Computed values

At the dielectric-dependent PBE0 level, a film of a-Al0.8Dy0.2O1.5 on gallium nitride (remark: a learned potential made the glass; 4f levels left out) shows a calculated energy gap of the insulator of 6.822 eV. At the r²SCAN+rVV10 level, CsAs2S3 in Pmmn, no. 59 shows a ΔHf of -0.59 eV/atom. According to HSE, TlAgTe in Pnma, no. 62 has a calculated bandgap energy of 1.17 eV. According to r²SCAN, SnGa2F8 in P-3m1, no. 164 has a basal-plane hole effective mass of 7.7 m_0 and a mh* along c of 1.2 m_0. At the r²SCAN+rVV10 level, Cr2Te2Se in R-3m, no. 166 shows a shear elastic modulus of 23.3 GPa, a Young's modulus (Y) of 57.7 GPa, a Poisson's ratio σ of 0.24, a theoretical density of 6.13 g/cm3, an inverse volume compressibility of 32.0 GPa and a universal anisotropy index A^U of 2.0. At the HSE level, PtCuF6 in Cc, no. 9 shows a max abs(m) in Cu atomic spheres of 0.84 μB. At the HSE level, ZnK4P2S8 in P-1, no. 2 shows a calculated smallest direct band-gap energy Eg,dir of 3.66 eV and a calculated band gap including spin-orbit coupling of 3.52 eV. At the r²SCAN+U level, Ca2LaFe2GaO8 in Pm shows a ΔE_hull of 23 meV per atom and a theoretical density of 5.13 g/cm3. According to HSE, Ga3O3N in R-3m, no. 166 has a calculated bandgap energy of 3.43 eV. At the r²SCAN level, Ga4In2Sr3 in C2/m, no. 12 shows a Fermi-level DOS projected onto Sr 4d orbitals (per eV per Sr atom) of 0.43, a Fermi-level DOS projected onto In 5s orbitals (per eV per In atom) of 0.008, a Fermi-level DOS projected onto In 5p orbitals (per eV per In atom) of 0.48, a Fermi-level DOS projected onto Ga 4s orbitals (per eV per Ga atom) of 0.008 and a Fermi-level DOS projected onto Ga 4p orbitals (per eV per Ga atom) of 0.34. According to r²SCAN+rVV10 with HSE06 band edges, In_Al in CuAu-ordered AlInAs2 in P-4m2, no. 115 (in the growth that favours it most) has a formation energy (EF = Eg/2) of -0.01 eV. At the r²SCAN level, ULu2Ba3O9 in P-3m1, no. 164 shows a mean atomic volume of 16.1 Å³/atom. At the r²SCAN+U+rVV10 level, Ti6CBr12 in P-1, no. 2 shows a dNN(Ti–C) of 2.14 Å and a dNN(Ti–Br) of 2.52 Å. According to r²SCAN+rVV10, KTlGa2Cl8 in R-3 has a me* (DOS) of 1.2 m_0, a 300 K effective density of conduction-band states NC of 3.2e+19 per cm³, a CB1–CB2 separation of 0.35 eV, a hole effective mass mh* of 12 m_0, a mh* (DOS) of 19 m_0 and an effective valence band density of states (300 K) of 2.1e+21 per cm³. At the r²SCAN level, Rh2HfSi2 in I4/mmm, no. 139 shows an electric field gradient Vzz at Hf of -5.74 ×10²¹ V/m², an asymmetry parameter η of the Hf EFG tensor of 0.00, a Hf quadrupolar coupling constant CQ (absolute value) of 468 MHz, a position of the highest-frequency peak in the hafnium NQR spectrum of 100 MHz, an electric field gradient Vzz at Rh of 2.36 ×10²¹ V/m² and an asymmetry parameter η of the Rh EFG tensor of 0.00. According to r²SCAN+rVV10 shifted to the HSE06 gap, Tl4RbI5 in Immm, no. 71 has a long-wavelength refractive index of 2.23, an electronic dielectric constant of 4.99, a refractive index at 589 nm of 2.39, a long-wavelength refractive-index anisotropy of 0.016, a refractive-index anisotropy at 589 nm of 0.030 and a Vd of 10.